{"formula": "Fe2Sn4Y3", "sg": "#2", "xc": "r²SCAN", "shortest Fe–Fe distance [Å]": 2.48, "dNN(Fe–Sn) [Å]": 2.58, "dNN(Y–Fe) [Å]": 2.94, "dNN(Y–Sn) [Å]": 3.15}
{"formula": "C16H20N6O8Zn", "sg": "#2", "xc": "r2SCAN+rVV10", "dNN(O–H) [Å]": 0.97, "dNN(N–H) [Å]": 1.04, "dNN(C–H) [Å]": 1.08, "dNN(C–O) [Å]": 1.26, "dNN(C–N) [Å]": 1.32, "shortest C–C distance [Å]": 1.37}
{"formula": "Np2O2BrCl", "sg": "P4mm", "xc": "r2SCAN+U", "dNN(Np–O) [Å]": 2.36, "dNN(Np–Cl) [Å]": 3.14, "dNN(Np–Br) [Å]": 3.23}
{"formula": "RhTeY2", "sg": "#160", "xc": "r2SCAN+rVV10", "dNN(Y–Rh) [Å]": 2.77, "dNN(Y–Te) [Å]": 3.16}
{"formula": "Ca7O2Sn3", "sg": "#65", "xc": "r²SCAN", "dNN(Ca–O) [Å]": 2.38, "dNN(Ca–Sn) [Å]": 3.31}
{"formula": "CErHoN2O2", "sg": "#156", "xc": "r²SCAN", "dNN(C–N) [Å]": 1.23, "dNN(Er–O) [Å]": 2.20, "dNN(Ho–O) [Å]": 2.20}
{"formula": "OS2Y2", "sg": "#14", "xc": "r²SCAN", "dNN(Y–O) [Å]": 2.25, "dNN(Y–S) [Å]": 2.74}
{"formula": "Cl4Cs2Mn", "sg": "#11", "xc": "r2SCAN+U+rVV10", "dNN(Mn–Cl) [Å]": 2.34, "dNN(Cs–Cl) [Å]": 3.38}
{"formula": "FrNiPS4", "sg": "#140", "xc": "r2SCAN+rVV10", "dNN(P–S) [Å]": 2.05, "dNN(Ni–S) [Å]": 2.20, "dNN(Fr–S) [Å]": 3.66}
{"formula": "Al2Sc4Zr", "sg": "#166", "xc": "r²SCAN", "dNN(Sc–Al) [Å]": 2.83, "dNN(Sc–Zr) [Å]": 2.99}
{"formula": "Zr3NiPdPtAl3", "sg": "P-6", "xc": "r²SCAN", "dNN(Ni–Al) [Å]": 2.47, "dNN(Pd–Al) [Å]": 2.73, "dNN(Pt–Al) [Å]": 2.74, "dNN(Zr–Pt) [Å]": 2.80}
{"formula": "InN2SnY4", "sg": "#187", "xc": "r²SCAN", "dNN(Y–N) [Å]": 2.43, "dNN(Y–Sn) [Å]": 3.24, "dNN(Y–In) [Å]": 3.30}
{"formula": "V6CoIr5", "sg": "C2/m", "xc": "r²SCAN", "dNN(V–Co) [Å]": 2.42, "dNN(V–Ir) [Å]": 2.49, "shortest V–V distance [Å]": 2.58}
{"formula": "Au4Cu4Ga", "sg": "#139", "xc": "r²SCAN", "shortest Cu–Cu distance [Å]": 2.54, "dNN(Au–Ga) [Å]": 2.68}
{"formula": "ordered Mg0.5Zn0.5Au7", "sg": "#123", "xc": "r²SCAN", "shortest Au–Au distance [Å]": 2.86, "dNN(Au–Zn) [Å]": 2.86, "dNN(Mg–Au) [Å]": 2.87}
{"formula": "V3GeN", "sg": "Cmcm", "xc": "r²SCAN", "dNN(V–N) [Å]": 1.96, "dNN(V–Ge) [Å]": 2.55}
{"formula": "CdSnF6", "sg": "R-3", "xc": "r²SCAN", "dNN(Sn–F) [Å]": 1.97, "dNN(Cd–F) [Å]": 2.23}
{"formula": "CaPt2Zn3", "sg": "P6/mmm", "xc": "r²SCAN", "dNN(Pt–Zn) [Å]": 2.59, "dNN(Ca–Pt) [Å]": 3.11}
{"formula": "Au3Sr5", "sg": "#140", "xc": "r²SCAN", "shortest Au–Au distance [Å]": 2.90, "dNN(Sr–Au) [Å]": 3.26}
{"formula": "C16H14N6O", "sg": "P-1", "xc": "r2SCAN+rVV10", "dNN(H–O) [Å]": 0.99, "dNN(C–H) [Å]": 1.08, "dNN(C–N) [Å]": 1.33, "dNN(C–O) [Å]": 1.34, "shortest N–N distance [Å]": 1.35, "shortest C–C distance [Å]": 1.37}
{"formula": "Ba8Bi4OF2", "sg": "I4/mmm", "xc": "r2SCAN+rVV10", "dNN(Ba–O) [Å]": 2.61, "dNN(Ba–F) [Å]": 2.64, "dNN(Ba–Bi) [Å]": 3.54, "dNN(Bi–F) [Å]": 3.55}
{"formula": "ordered Zr2CoAs0.5P0.5", "sg": "#6", "xc": "r²SCAN", "dNN(Co–P) [Å]": 2.34, "dNN(Co–As) [Å]": 2.43, "dNN(Zr–Co) [Å]": 2.65}
{"formula": "Cd4BeSe5", "sg": "I-4", "xc": "r2SCAN+rVV10", "dNN(Be–Se) [Å]": 2.25, "dNN(Cd–Se) [Å]": 2.63}
{"formula": "ScAl7N8", "sg": "Cm", "xc": "r²SCAN", "dNN(Al–N) [Å]": 1.87, "dNN(Sc–N) [Å]": 2.02}
{"formula": "Si2Y3Zn4", "sg": "#12", "xc": "r²SCAN", "dNN(Zn–Si) [Å]": 2.46, "dNN(Y–Zn) [Å]": 2.95}
{"formula": "DyNaTe2", "sg": "#166", "xc": "r2SCAN+rVV10", "dNN(Dy–Te) [Å]": 3.08, "dNN(Na–Te) [Å]": 3.21}
{"formula": "PbS", "sg": "#63", "xc": "r2SCAN+rVV10", "dNN(Pb–S) [Å]": 2.68}
{"formula": "Ga9O2S13Tl3", "sg": "#174", "xc": "r²SCAN", "dNN(Ga–O) [Å]": 1.89, "dNN(Ga–S) [Å]": 2.23, "dNN(Tl–S) [Å]": 3.36}
{"formula": "Fr2S8U3", "sg": "#12", "xc": "r2SCAN+rVV10", "dNN(U–S) [Å]": 2.59, "dNN(Fr–S) [Å]": 3.48}
{"formula": "Ta5Pd", "sg": "Cmmm", "xc": "r²SCAN", "shortest Ta–Ta distance [Å]": 2.77, "dNN(Ta–Pd) [Å]": 2.81}
{"formula": "Co3Rh2Se8", "sg": "#12", "xc": "r²SCAN", "dNN(Co–Se) [Å]": 2.35, "dNN(Rh–Se) [Å]": 2.45}
{"formula": "DyRu2Zn20", "sg": "Fd-3m", "xc": "r²SCAN", "dNN(Ru–Zn) [Å]": 2.49, "shortest Zn–Zn distance [Å]": 2.61, "dNN(Dy–Zn) [Å]": 3.04}